Computed values

## B5Sc2Ti (Cmcm, orthorhombic)
DFT (r2SCAN) results
unit cell volume: 325.4 Å³
number of atoms in the cell: 32

## La4Pt4Sr (I4/m, tetragonal)
DFT (r2SCAN) results
unit cell volume (Z = 2): 553.9 Å³
volume per atom: 30.77 Å³

## Ir7Rh3 (C2/m, monoclinic)
DFT (PBEsol) results
unit cell volume: 277.4 Å³
number of atoms in the cell: 20

## ordered Sc0.5Al0.5N (R-3m, rhombohedral)
DFT (PBE) results
unit cell volume (hexagonal axes): 120.0 Å³
number of atoms in the cell: 12
volume per atom: 10.00 Å³